We ran GGA-PBEsol on YGa₃ (Pm3̄m) and found that its volume of the conventional unit cell is 74.50 Å³ and its number of atoms in the cell is 4.

When GaYAs2 (P3m1) is calculated with MACE-MPA-0 (machine-learned potential), the cell volume (4 atoms) is 114.8 Å³.

When Hg₂Ca₂AsSb (P4mm) is calculated with GGA-PBE, the unit cell volume is 193.9 Å³, the number of formula units Z is 1 and the volume per atom is 32.32 Å³.

When LuTaOs2 (Fm-3m) is calculated with r²SCAN, the unit cell volume is 270.1 Å³ and the number of atoms in the cell is 16.